CuMg14CoO16 (space group Pmmm) was studied in r²SCAN+U, where its elastic stiffness C44 equals 143 GPa, its elastic stiffness C55 equals 139 GPa and its elastic stiffness C66 equals 150 GPa.
Within r2SCAN meta-GGA, Ho3Co2Ge4 (space group C2/m, monoclinic) is found to have a modulus of rigidity (G) of 61.8 GPa, an E-modulus of 154 GPa, a Poisson's ratio (μ) of 0.25, a density of 9.05 g/cc, a B of 101 GPa and a universal elastic anisotropy index of 0.53.
An aluminum-for-hafnium substitution (Al_Hf) in HfS2 (space group R-3m, rhombohedral) (under the most favorable growth conditions for the defect) was studied in r²SCAN+rVV10 with HSE06 band edges, where its defect formation energy at the valence band maximum (q = +1) equals 1.51 eV, its defect formation energy at the valence band maximum (q = 0) equals 1.62 eV and its defect formation energy at the valence band maximum (q = -1) equals 1.81 eV.
KV2O4(IO3)3 (space group Ima2) (on the r2SCAN structure) was studied in B3LYP, where its calculated Eg (direct) equals 3.16 eV.
CdHg3ZnS5 (space group R3m) was studied in r2SCAN meta-GGA, where its lowest zone-center optical phonon frequency (negative if imaginary) equals 18.39 cm-1, its isotropic average of the lattice thermal conductivity tensor at 300 K equals 0.813 W/m-K, its κL perpendicular to c at 300 K equals 0.955 W/m-K and its mean phonon thermal conductivity κph at 300 K, excluding phonon-isotope scattering equals 0.818 W/m-K.
RuSi2 (space group Cmce) was studied in r2SCAN meta-GGA, where its calculated band-gap energy equals 0.8 eV.
LiSnSbCl6 (space group P312, trigonal) was studied in r²SCAN+rVV10, where its average Li Bader charge equals 0.91 e, its average Sn Bader charge equals 1.39 e, its average Sb Bader charge equals 1.71 e and its average Cl Bader charge equals -0.67 e.
Within r2SCAN meta-GGA, WB2C2 (space group P-6m2, hexagonal) is found to have a net spin moment of 0.0 μB per atom.
Within r²SCAN+rVV10, Hg2NbF6 (space group P-31m) is found to have a wavelength at the reflectance minimum of 660 nm and a reflectance R(λ_dip) of 4 %.
Within r2SCAN meta-GGA, Sc8Ga2Bi (space group C2/m) is found to have an elastic stiffness C11 of 91.0 GPa, an elastic stiffness C12 of 60.9 GPa, an elastic stiffness C13 of 36.0 GPa, an elastic stiffness C22 of 96.7 GPa, an elastic stiffness C23 of 42.4 GPa and an elastic stiffness C33 of 135 GPa.
The (100) surface of Heusler MgNi2In (space group Fm-3m) (ending in half a plane of Ni over MgIn) was studied in r2SCAN meta-GGA, where its E_vac − EF equals 4.2 eV.
a MgY/4H-SiC(000-1) Schottky contact was studied in r2SCAN meta-GGA, where its specific interfacial energy equals 0.84 J m⁻².
Within r2SCAN meta-GGA, Zr2CoP2 (space group P63/mmc, hexagonal) is found to have an average Zr Bader charge of 1.70 e, an average Co Bader charge of -0.38 e and an average P Bader charge of -1.51 e.
Within r2SCAN meta-GGA, EuV2PoO8 (space group I-4m2, tetragonal) is found to have an absolute difference between majority- and minority-spin VBM energies of 3.29 eV and an opposite-spin CBM relative to the overall CBM of 0.24 eV.
Within r²SCAN+rVV10, C11H6ClMnO4S (space group P-1, triclinic) is found to have an elastic stiffness C24 of 0.5 GPa, an elastic stiffness C25 of 0.2 GPa, an elastic stiffness C26 of 1.1 GPa, an elastic stiffness C34 of 6.3 GPa, an elastic stiffness C35 of -1.9 GPa and an elastic stiffness C36 of 1.6 GPa.
Within r2SCAN meta-GGA, SrPt2S4 (space group P21/m, monoclinic) (remark: without LO-TO splitting) is found to have a highest optical phonon frequency at Γ of 469 cm-1.
Within r²SCAN+rVV10 with HSE06 band edges, silver(110) on a BaPdS2(110) substrate (remark: this method failed a lab check: a barrier's change between two metals on one substrate) is found to have an n-type Schottky barrier of 0.0913 eV and a p-type Schottky barrier of 1.11 eV.
Within r2SCAN meta-GGA, La2Pd5Zn12 (space group R-3m) is found to have a density of states at the Fermi energy of 0.49 per eV per atom.
Within SevenNet-0 (machine-learned potential), Nb7Rh6 (space group R-3m, rhombohedral) is found to have a Voigt–Reuss–Hill shear modulus of 34.06 GPa, a Young's modulus (Voigt–Reuss–Hill average) of 96.70 GPa, a C11 of 242.6 GPa, a C12 of 160.1 GPa, a C13 of 180.3 GPa and a C33 of 304.1 GPa.
Within r²SCAN+U, RbCr(SO4)2 (space group P-3) (at 600 K) is found to have a c-axis phonon thermal conductivity kph of 0.68 W/m-K.
Within r2SCAN meta-GGA, NaGdGeO4 (space group Pnma) is found to have a hydrostatic pressure coefficient of the energy gap of 35.3 meV/GPa, a calculated hydrostatic deformation potential of the gap (dE_g/dlnV) of -3.23 eV, a calculated logarithmic volume derivative of the minimum direct bandgap of -2.89 eV, a volume scaling exponent of the magnetic moment of 0.02 and a B of 91.5 GPa.
Nb2CrPd9 (space group P4/mmm, tetragonal) was studied in r2SCAN meta-GGA, where its average Nb Bader charge equals 1.51 e, its average Cr Bader charge equals 0.90 e and its average Pd Bader charge equals -0.44 e.
Within r2SCAN meta-GGA, TlF3 (space group Pnma, orthorhombic) is found to have a 6s orbital population per Tl atom (occupied states) of 0.6, a Tl 6s-band center vs. VBM (occupied states) of -4.43 eV, a 6p orbital population per Tl atom (occupied states) of 0.5, a Tl 6p-band center vs. VBM (occupied states) of -2.34 eV, a 2p orbital population per F atom (occupied states) of 5.6 and a F 2p-band center vs. VBM (occupied states) of -1.28 eV.
Within r²SCAN+U, pyrochlore Lu2Mn2O7 (at T = 300 K) is found to have a phonon frequency below which 50% of the heat is carried for a grain size of 100 nm of 84 cm-1 and a phonon frequency below which 90% of the heat is carried for a grain size of 100 nm of 363 cm-1.
Within rVV10, 1T-SnSe2 (space group P-3m1) (+2.25% uniaxial strain along [1-100]) is found to have a lowest zone-center optical phonon frequency (negative if imaginary) of 117.5 cm-1.
Within r²SCAN+rVV10, Cs2Mg2Te3 (space group C2/m) is found to have an electron m* at 9° relative to the a axis of 0.24 m_0, an effective electron mass in the b direction of 0.28 m_0 and a me* at 9° from the ab-plane normal of 0.33 m_0.
Within r²SCAN+U, BaCo2(PO4)2 (space group R-3, rhombohedral) is found to have an ω_max of 1168 cm-1, an average phonon frequency ⟨ω⟩ of 447 cm-1, a Debye temperature from the mean phonon frequency of 857 K, a largest phonon band gap of 304 cm-1, a vibrational zero-point energy of 83.1 meV atom⁻¹ and an isochoric specific heat capacity (298 K) of 0.500 J/(g K).
LiFeW2O8 (space group C2/c, monoclinic) was studied in r²SCAN+U, where its electron DOS mass mde equals 20 m_0, its conduction band effective density of states Nc at 300 K equals 2.2e+21 cm⁻³, its splitting between the lowest CB and the next like-spin CB equals 0.00 eV, its hole effective mass mp* equals 4.3 m_0, its mdh* equals 7.6 m_0 and its Nv at 300 K equals 5.3e+20 cm⁻³.
Within r2SCAN meta-GGA, Ag2AuSnS4 (space group I-42m, tetragonal) is found to have an imaginary part of the interband dielectric function at 0.5 eV of 15, an imaginary part of the interband dielectric function at 0.75 eV of 7.9, an imaginary part of the interband dielectric function at 1 eV of 6.0, an imaginary part of the interband dielectric function at 1.25 eV of 1.5, an imaginary part of the interband dielectric function at 1.5 eV of 1.1 and an imaginary part of the interband dielectric function at 2 eV of 4.2.
Within r2SCAN meta-GGA, MgCuGa2 (space group R3m, rhombohedral) is found to have a ΔHf of -0.1 eV atom⁻¹.
Mg3IrO6 (space group R-3, rhombohedral) ((0001)-plane biaxial strain: +2%) was studied in r2SCAN meta-GGA, where its lattice parameter a equals 8.749 Å, its cell length c equals 9.930 Å, its density equals 5.466 g/cc, its mean nearest-neighbor separation equals 1.961 Å, its shortest Mg nearest-neighbour distance equals 2.006 Å and its longest Mg bond length in the first coordination shell equals 2.217 Å.
Cu2TiS3 (space group C2/m) was studied in r²SCAN + SOC (remark: The undoped crystal's own electrons and holes change the coefficient by 10 μV/K or more up to 10¹⁹ per cm³ at 600 K and up to 10²⁰ at 900 K, and the second set's often at heavier doping and lower temperature too. Those values hang on the gap, and on giving electrons and holes the same relaxation time. r2SCAN usually makes a gap too narrow), where its ratio of electrical conductivity to relaxation time at 300 K without doping equals 0.0017 ×10¹⁸ per Ω m s, its ratio of electrical conductivity to relaxation time at 600 K without doping equals 0.22 ×10¹⁸ per Ω m s and its ratio of electrical conductivity to relaxation time at 900 K without doping equals 1.3 ×10¹⁸ per Ω m s.